First-principles data

At the r²SCAN level, FrIF6 (R-3) shows a distance to the next valence band of 2.35 eV.
At the r²SCAN level, ordered TiNiCuIn0.5Ga0.5 (P-4m2) shows a field gradient Vzz (Ni) of 0.99 ×10²¹ V/m², a field gradient's asymmetry (Ni) of 0.60, a quadrupole coupling size (Ni) of 3.89 MHz, a highest NQR line (Ni) of 2.06 MHz, a field gradient Vzz (Cu) of 0.87 ×10²¹ V/m² and a field gradient's asymmetry (Cu) of 0.74.